## cubic Mn3B7O13I boracite
r2SCAN+U results
resultant moment per magnetic site with spin orientations relaxed: 0.00 μ_B